DFT results

According to the RPA on formation and cohesion (on r2SCAN's orbitals), Li3CoFeS4 [#1] has a cohesive energy by the RPA of 3.58 eV per atom.